Simulation summary

| Compound | Symmetry | Theory | Result |
|---|---|---|---|
| Gd10Si8O3 | P6/mmm, #191 | r²SCAN | product of resistivity and electron mean free path along the least favourable axis 60.4 ×10⁻¹⁶ Ω m²; degree of transport spin polarisation 9 % |
| Y2Rh | C2/m | r²SCAN | product of resistivity and electron mean free path along the least favourable axis 26.7 ×10⁻¹⁶ Ω m²; degree of transport spin polarisation 1 % |
| Pt3Cu2Zn | P-3m1, #164 | r²SCAN | product of resistivity and electron mean free path along the least favourable axis 13.9 ×10⁻¹⁶ Ω m² |
| YNbB3 | P21/m, #11 | r²SCAN | product of resistivity and electron mean free path along the least favourable axis 50.1 ×10⁻¹⁶ Ω m² |
| Fe5NiPt2 | Pbam | r²SCAN | product of resistivity and electron mean free path along the least favourable axis 12.5 ×10⁻¹⁶ Ω m²; degree of transport spin polarisation 71 % |
| Na2Au | I4/mcm, #140 | r²SCAN | product of resistivity and electron mean free path along the least favourable axis 24.7 ×10⁻¹⁶ Ω m² |
| ZrPt2 | I4/mmm, #139 | r²SCAN | product of resistivity and electron mean free path along the least favourable axis 16.2 ×10⁻¹⁶ Ω m² |
| Y3Mg3CuSn2 | P-62m, #189 | r²SCAN | product of resistivity and electron mean free path along the least favourable axis 80.3 ×10⁻¹⁶ Ω m² |